{"formula": "YSi2N3", "sg": "P-31m", "xc": "r2SCAN", "unit cell volume [Å³]": 152.9, "number of formula units Z": 2}
{"formula": "Cd3PbO", "sg": "Pm-3m", "xc": "r2SCAN+rVV10", "unit cell volume [Å³]": 101.4, "number of formula units Z": 1}
{"formula": "In3GaSb2N2", "sg": "Pm", "xc": "PBEsol", "unit cell volume [Å³]": 177.5, "number of atoms in the cell": 8, "volume per atom [Å³]": 22.19}
{"formula": "AlNbN2Br2", "sg": "Pm", "xc": "PBE+D3(BJ)", "unit cell volume (6 atoms) [Å³]": 103.6}
{"formula": "Cs2GeCl2At2", "sg": "I4/mmm", "xc": "PET-MAD-S 1.6 (machine-learned potential)", "unit cell volume [Å³]": 573.5, "number of formula units Z": 2}
{"formula": "Sc2Ti2O7", "sg": "Fd-3m", "xc": "r2SCAN", "unit cell volume [Å³]": 946.5, "number of formula units Z": 8}
{"formula": "Hf2TiMo3C2", "sg": "P3m1", "xc": "PET-OMat-S (machine-learned potential)", "unit cell volume [Å³]": 120.1, "number of formula units Z": 1, "volume per atom [Å³]": 15.02}
{"formula": "Ti5C2N3", "sg": "I4/mmm", "xc": "PET-OMat-S (machine-learned potential)", "unit cell volume (Z = 2) [Å³]": 196.6}
{"formula": "C5Si9", "sg": "R3m", "xc": "PBEsol", "unit cell volume (hexagonal axes, 42 atoms) [Å³]": 513.1}
{"formula": "Cu2FeGaSe4", "sg": "I-42m", "xc": "PBEsol", "unit cell volume (16 atoms) [Å³]": 334.6}
{"formula": "FeP", "sg": "I41md", "xc": "r2SCAN", "remark": "doubtful", "unit cell volume (Z = 4) [Å³]": 95.29}
{"formula": "CaZnOS", "sg": "P63mc", "xc": "optB86b-vdW", "unit cell volume [Å³]": 137.7, "number of atoms in the cell": 8}
{"formula": "PtCd3", "sg": "P4/mmm", "xc": "PBEsol", "unit cell volume (Z = 1) [Å³]": 74.77}
{"formula": "CdHgS2", "sg": "P3m1", "xc": "PET-MAD-S 1.6 (machine-learned potential)", "unit cell volume [Å³]": 103.1, "number of formula units Z": 1}
{"formula": "V4AgCuC2", "sg": "P-6m2", "xc": "PET-MAD-S 1.6 (machine-learned potential)", "unit cell volume [Å³]": 94.54, "number of atoms in the cell": 8, "volume per atom [Å³]": 11.82}
{"formula": "Cu3P", "sg": "P63/mmc", "xc": "r2SCAN", "unit cell volume (8 atoms) [Å³]": 99.68, "volume per atom [Å³]": 12.46}
{"formula": "TaNiCu", "sg": "P-6m2", "xc": "PBEsol", "unit cell volume (3 atoms) [Å³]": 38.86}
{"formula": "LiBC", "sg": "P63/mmc", "xc": "r2SCAN", "unit cell volume (6 atoms) [Å³]": 45.54, "volume per atom [Å³]": 7.590}
{"formula": "Ca4Cd3Pb", "sg": "I4/mmm", "xc": "r2SCAN", "unit cell volume (Z = 2) [Å³]": 450.6}
{"formula": "GaNbO4", "sg": "F-43m", "xc": "MS2", "unit cell volume [Å³]": 614.6, "number of formula units Z": 4}
{"formula": "TiPd6Bi", "sg": "P4/mmm", "xc": "r2SCAN+rVV10", "unit cell volume [Å³]": 126.2, "number of atoms in the cell": 8, "volume per atom [Å³]": 15.78}
{"formula": "2H-Si", "xc": "PBE", "unit cell volume (4 atoms) [Å³]": 81.58}
{"formula": "Ti3Si5C8", "sg": "P3m1", "xc": "r2SCAN", "unit cell volume (16 atoms) [Å³]": 181.9}
{"formula": "NaCdPSe4", "sg": "I-4", "xc": "PBEsol", "unit cell volume (14 atoms) [Å³]": 417.7}